1. Ti₃TaC₂As₂ [P3m1, #156]: DFT-r2SCAN plasma frequency 3.18 eV, rms Fermi velocity 3.25 ×10⁵ m/s, resistivity times mean free path 16.8 ×10⁻¹⁶ Ω m², lowest plasma frequency 3.03 eV, highest plasma frequency 3.25 eV, resistivity times mean free path along best axis 15.5 ×10⁻¹⁶ Ω m²
2. Y₇Pt₃ [P6₃mc, #186]: DFT-r2SCAN theoretical band gap with spin-orbit coupling 0.00 eV [measured: band gap 0 eV (D10_2, a metal, no gap)]
3. Ca2TaMoO6 [P21/c], (001) surface, on: anion: r2SCAN+U adsorption energy of H on an anion 0.03 eV
4. CsTlY₂Se₄ [P6̄m2, #187]: DFT-r2SCAN hole mass (harmonic mean over directions) 0.723 m_e
5. Cs₃Ti₂Br₉ [Cmc2₁, #36]: r2SCAN+U+rVV10 and HSE06 strongest infrared line 219 cm-1, strongest infrared line's intensity 411 km/mol, total infrared intensity 1935 km/mol, highest polar longitudinal frequency 300 cm-1
6. Mn₃InC [Pm3̄m, #221]: DFT (LDA) net moment 1.3 μB per atom
7. defect spinel Zn₂Ti₃O₈: DFT-r2SCAN quadrupole coupling size (Ti) 24.9 MHz, highest NQR line (Ti) 5.32 MHz
8. Ca₃YAl₈ [R3m, #160]: DFT-r2SCAN interband ε2 (0.5 eV) 92, interband ε2 (0.75 eV) 47, interband ε2 (1 eV) 29, interband ε2 (1.25 eV) 19, interband ε2 (1.5 eV) 20, interband ε2 (2 eV) 19